At the r²SCAN+rVV10 level, BaSr2Pd in Cmcm shows a plasma energy ħω_p of 1.85 eV, an RMS Fermi velocity of 3.29 ×10⁵ m/s, a resistivity–mean free path product (ρλ) of 50.7 ×10⁻¹⁶ Ω m², a lowest free-carrier plasma energy of 1.73 eV, a plasma frequency along the direction where it is highest of 1.97 eV and a resistivity–mean free path product along the best axis of 44.8 ×10⁻¹⁶ Ω m².
According to WC, WNiRh in No. 12 ((2+2) SL) (remark: doubtful: it includes the strain energy of another functional's geometry) has an E_f of -0.15 eV atom⁻¹.
At the DFT (r2SCAN) level, Ti4AgIn3 in No. 139 shows an optical dielectric constant (real part, 633 nm) of 1.2 and an Im(ε) at 633 nm of 19.
At the AM05 level, YScCu2Te4 in No. 10 shows an E_f of -0.81 eV atom⁻¹.
At the DFT (r2SCAN) level, Zn3ScAlO6 in No. 160 shows a largest linear electro-optic coefficient of 0.55 pm/V, a largest EO figure of merit n³r of 4.14 pm/V and a largest electro-optic n³r normalised to the permittivity along the field of 0.37 pm/V.
According to r²SCAN+rVV10, C16H15NOS in No. 1 has a hole band mass in a direction inclined at 15° to [100] of 5.4 mₑ, a mh* at 8° from [01−1] of 14 mₑ and a mh* at 21° from [111] of 44 mₑ.
At the DFT (r2SCAN) level, ZnCdTe2 in No. 115 ((1+1) SL) shows a volume of 31.8 A^3/atom.
At the r²SCAN+rVV10 level, C7H6CuMo2N4O7 in P-1 shows a C11 of 73.4 GPa, a C12 of 17.6 GPa, a C13 of 32.5 GPa, a C22 of 83.9 GPa, a C23 of 18.9 GPa and a C33 of 47.1 GPa.